Calculated properties

rhombohedral HfH2Po (space group #160) / hybrid DFT (HSE06) / computed band-gap energy: 0.55 eV
monoclinic Am2BN2I (space group #11) / DFT (r2SCAN) / Am spin moment magnitude (with SOC): 5.89 μB
orthorhombic Zn2ZrO4 (space group #74) / HISS / computed band-gap energy: 4.83 eV
neighborite (NaMgF3), electrons as charge carriers / HSE06 + spin-orbit coupling / thermoelectric power at 600 K and a carrier density of 1e+18 cm⁻³: -505 μV K⁻¹ / thermoelectric power at 600 K and a carrier density of 1e+19 cm⁻³: -309 μV K⁻¹ / thermoelectric power at 600 K and a carrier density of 1e+20 cm⁻³: -132 μV K⁻¹